Computed values

| crystal | symmetry | case | method | remark | result |
|---|---|---|---|---|---|
| MgPd2In2 | P-3m1 | - | r2SCAN | - | modulus of elasticity in shear 40.9 GPa; Young's modulus 107 GPa; Poisson ratio 0.31; D_calc 8.03 g/cm3; bulk modulus of elasticity 94.9 GPa; universal elastic anisotropy (AU) 0.30 |
| Au1 Pd3 Zn4 | P4/mmm | - | PET-OMat-S (machine-learned potential) | - | frequency of the lowest Γ-point optical mode (negative values denote imaginary frequencies) 45.18 cm^-1 |
| Al2 Mn1 Sb2 Te2 Zn1 | R3m | - | r²SCAN+rVV10 | - | E_f -0.37 eV per atom |
| Au11 Ba1 Ge1 | C2/m | - | r2SCAN | - | calculated E_gap 0.00 eV |
| amorphous Ta0.5La0.3Nb0.11Ti0.09O2.155 | - | - | r²SCAN+rVV10 | a learned potential made the glass | amorphous limit of thermal conductivity (Cahill–Pohl) at room temperature 0.78 W/m-K; high-temperature limit of the Cahill-Pohl minimum thermal conductivity 0.84 W/m-K; longitudinal sound velocity 4.33 km/s; transverse speed of sound 2.27 km/s |
| C16H15BrN2O | P-1 | - | r²SCAN+rVV10 | - | ΔE(VB1–VB2) 0.02 eV |
| Ga2 Pt3 Zn1 | P4/mmm | - | PBEsol | - | E_f -0.53 eV per atom |
| SrHgCd | P-6m2 | - | r2SCAN | - | CIELAB lightness L* 82; a* -1; b* coordinate in CIELAB colour space 5; colour coordinate C* (CIELAB) 5 |
| TlCoScCl6 | C2 | - | HSE06 | - | max. abs. magnetic moment per Co atom (within atomic spheres) 2.69 Bohr magnetons |
| Ca2AgAu3Ge4 | P-4m2 | - | r2SCAN | - | unscreened Drude ħω_p 5.11 eV; minimum unscreened ħω_p over polarizations 4.88 eV; first (lowest) plasmon energy 13.35 eV; Q_LSP (−ε′/ε″) at 633 nm 0.64; solar-weighted absorptance of an optically thick sample 36 %; light transmittance τv of a 10 nm layer 45 % |
| RbNa2GeF8 | P2/m | - | HSE06 | - | max. abs. magnetic moment per F atom (within atomic spheres) 0.48 Bohr magnetons |
| Ba1 Dy2 O5 Pd1 | P4/mbm | point defect Mg(Dy) | r²SCAN with HSE06 band edges | further charges may be stable | ZPL energy for electron capture by the 0 charge state 3.25 eV; reorganisation energy λ for electron capture by a centre of charge 0 0.61 eV; mean energy of the phonons coupled to electron capture by a center of charge 0 72 meV; configuration-coordinate crossing-point barrier for electron capture by the 0 charge state 2.84 eV; PL band maximum ħω_max for radiative capture of a CBM electron in charge state 0 2.64 eV; emission FWHM at room temperature for electron capture in charge state 0 0.53 eV |
| tetragonal SrHCl(001) deposited on tetragonal PbClF(001), coincidence cell 2 | - | - | r²SCAN+rVV10 with HSE06 band edges | - | valence band lineup (SrHCl measured from PbClF) 1.23 eV; conduction band lineup (SrHCl measured from PbClF) 1.98 eV |
| Ca1 Ga1 Rb1 Te3 | Cmcm | - | r²SCAN+rVV10 | - | E_f -1.17 eV per atom |
| amorphous Hf0.66Y0.29Al0.05O1.83 | - | - | r²SCAN with HSE06's shift | a learned potential made the glass | calculated Tauc gap 5.446 eV; index of refraction at 633 nm 2.041 |
| Sb1 Sc1 Se3 | P2_1/m | under uniaxial strain of +2% in the [100] direction | PET-OMAD-S+D3(BJ) (machine-learned potential) | - | frequency of the lowest Γ-point optical mode (negative values denote imaginary frequencies) 52.27 cm^-1 |
| orthorhombic Ag2O3(010) deposited on hexagonal MoSe2(0001) | - | - | r²SCAN+rVV10 with HSE06 band edges | - | valence band lineup (Ag2O3 measured from MoSe2) -0.750 eV; conduction band lineup (Ag2O3 measured from MoSe2) -0.451 eV |
| Pt1 Ru1 W2 | I4/mmm | - | SevenNet-l3i5 (machine-learned potential) | - | mean atomic volume 15.4 Å^3/atom |
| K2NaInP2 | Ibam | at 300 K | r²SCAN+rVV10 | - | single-grain lattice thermal conductivity κl (a axis, 100 nm grain) 1.6 W/m-K; κL along b in a single 100 nm grain 1.1 W/m-K; intragranular κ_lat along the c axis (grain size 100 nm) 2.1 W/m-K |
| amorphous B–C–N–H (27 at.% B, 23 at.% C, 19 at.% N and 31 at.% H, ρ = 2.721 g/cm³) | - | - | r²SCAN+rVV10 | a learned potential made the glass; the glass is under strong stress | vibrational specific heat (harmonic, T = 100 K) 0.108 J/(g K); vibrational specific heat (harmonic, T = 150 K) 0.262 J/(g K); vibrational specific heat (harmonic, T = 200 K) 0.448 J/(g K); vibrational specific heat (harmonic, T = 250 K) 0.650 J/(g K); vibrational specific heat (harmonic, T = 300 K) 0.853 J/(g K); vibrational specific heat (harmonic, T = 400 K) 1.22 J/(g K) |
| Bi2 S4 Zn1 | C2/m | - | r²SCAN shifted to the HSE06 gap | - | refractive index at 589 nm for light polarized nearly perpendicular to the ab plane 3.44; refractive index at 589 nm in a direction 5° from the a axis 3.69; refractive index along the b axis at 589 nm 3.85 |
| Ga2 Mg1 Pt1 | Cmcm | - | r2SCAN | - | D_calc 8.75 g/cm3; decomposition energy ΔEd (compound minus competing phases) -30 meV/atom; cohesive energy 3.91 eV per atom; density of states at the Fermi energy 0.32 per eV per atom |
| Ge4 P4 Ru1 | P1 | - | r2SCAN | - | maximum longitudinal piezoelectric modulus e 0.25 C/m²; max. longitudinal piezo coefficient d 1.6 pC/N; largest piezoelectric shear constant d 2.6 pC/N; unsigned hydrostatic piezo coefficient dh 1.3 pC/N; highest longitudinal piezoelectric coefficient g 9.3 mV m/N; (k_t²)_max 0.2 % |
| Bi1 O4 Y1 | C2/c | mobile electrons | r²SCAN + spin-orbit coupling | - | highest power factor normalised by the relaxation time at room temperature 2.5 ×10¹⁰ W/(m K² s); highest power factor normalised by the relaxation time at 600 K 6.6 ×10¹⁰ W/(m K² s); highest power factor normalised by the relaxation time at 900 K 12 ×10¹⁰ W/(m K² s) |